First-principles data

## Br6Ge2Mg (Pa-3)
hybrid DFT (HSE06) results
unit cell volume (Z = 4): 1257 Å³
volume per atom: 34.91 Å³

## copper indium gallium telluride Cu2InGaTe4 (I-42m)
DFT (r2SCAN) results
unit cell volume: 460.5 Å³
number of atoms in the cell: 16

## intermetallic ScNi3 (P41212)
DFT (r2SCAN) results
unit cell volume (Z = 12): 613.0 Å³

## BaHfO6SrZr (P4/nmm)
DFT (PBEsol) results
unit cell volume: 284.5 Å³
number of formula units Z: 2

## BGaP2 (R3m)
PET-OMAD-S (machine-learned potential) results
unit cell volume (hexagonal axes): 186.6 Å³
number of formula units Z: 3
volume per atom: 15.55 Å³

## CaSc2Si2O8 (P-3c1)
rigid-ion Morse (force field) results
unit cell volume (Z = 2): 382.1 Å³
volume per atom: 14.70 Å³

## CuV2O5 (Pnma)
DFT (r2SCAN) results
unit cell volume (Z = 4): 371.8 Å³
volume per atom: 11.62 Å³

## PdSbTe (P213)
PET-OMat-S (machine-learned potential) results
unit cell volume (12 atoms): 292.3 Å³

## calcium magnesium zinc germanide CaMgZnGe2 (F222)
DFT (PBEsol) results
unit cell volume: 404.1 Å³
number of formula units Z: 4
volume per atom: 20.21 Å³

## calcium scandium selenide CaSc2Se3 (P-3m1)
DFT (r2SCAN) results
unit cell volume (Z = 1): 132.1 Å³
volume per atom: 22.01 Å³

## GePdS (Pca21)
DFT (r2SCAN) results
unit cell volume: 207.1 Å³
number of atoms in the cell: 12

## rubidium gold antimonide Rb3Au3Sb2 (R-3m)
r2SCAN+rVV10 results
unit cell volume (hexagonal axes): 774.0 Å³
number of formula units Z: 3

## rock-salt LiCl (Fm-3m)
revPBE+D3(BJ) results
unit cell volume (Z = 4): 126.3 Å³

## Ge2SiSn2 (Imm2)
optB88-vdW results
unit cell volume: 567.0 Å³
number of formula units Z: 4

## yttrium scandium copper silicide YScCu2Si2 (Imm2)
DFT (r2SCAN) results
unit cell volume (Z = 4): 416.2 Å³

## K2Na2OBr2 (I4/mmm)
r2SCAN+rVV10 results
unit cell volume (Z = 2): 346.6 Å³

## intermetallic PtHg2Zn3 (P4/mmm)
HISS results
unit cell volume (6 atoms): 103.4 Å³

## rhombohedral perovskite AlLaO3
DFT (PBEsol) results
unit cell volume (hexagonal axes, 30 atoms): 323.7 Å³

## Cl3Cu2I2Ti (Cmcm)
r2SCAN+rVV10 results
unit cell volume: 815.0 Å³
number of atoms in the cell: 32
volume per atom: 25.47 Å³

## CdKNaS2Se2Si (P1)
DFT (r2SCAN) results
unit cell volume: 199.5 Å³
number of formula units Z: 1

## CsNa2P (Pmmn)
DFT (PBEsol) results
unit cell volume: 247.9 Å³
number of formula units Z: 2

## Hf4CN3 (I4/mmm)
AM05 results
unit cell volume (16 atoms): 184.1 Å³

## L21 FeRu2Sn
BLYP results
unit cell volume: 254.4 Å³
number of atoms in the cell: 16

## SnPbSe2 (P4/mmm)
DFT (PBEsol) results
unit cell volume (4 atoms): 108.8 Å³

## potassium cerium neptunium oxide K3CeNp2O9 (Cm)
DFT (r2SCAN) results
unit cell volume: 478.5 Å³
number of atoms in the cell: 30

## Mg2SSe3Sn4Te2 (Cm)
MACE-MPA-0 (machine-learned potential) results
unit cell volume: 649.8 Å³
number of formula units Z: 2

## F4GePb (P21)
rVV10 results
unit cell volume: 188.1 Å³
number of atoms in the cell: 12
volume per atom: 15.67 Å³

## yttrium gold germanide YAuGe (P63mc)
DFT (r2SCAN) results
unit cell volume (Z = 2): 125.6 Å³

## Ge3Te4 (R-3m)
DFT (LDA) results
unit cell volume (hexagonal axes): 554.1 Å³
number of formula units Z: 3

## 2H-GaS
PBE+D4 results
unit cell volume (8 atoms): 169.5 Å³

## AgInGa (Ima2)
DFT (LDA) results
unit cell volume (Z = 4): 231.1 Å³
volume per atom: 19.26 Å³

## intermetallic Ca3HgTl (P42/mnm)
DFT (r2SCAN) results
unit cell volume: 621.2 Å³
number of formula units Z: 4